{"formula": "CsLiMnTe2", "sg": "I-4m2", "case": "+1.6% biaxial strain in the (001) plane", "xc": "SevenNet-0 (machine-learned potential)", "remark": "not the ground state", "wavenumber of the lowest-lying optical phonon at the Brillouin zone centre (negative if imaginary) [1/cm]": 32.28}
{"formula": "In3GaSe2S2", "sg": "Cm", "xc": "r2SCAN+D3(BJ)", "wavenumber of the lowest-lying optical phonon at the Brillouin zone centre (negative if imaginary) [1/cm]": 38.18}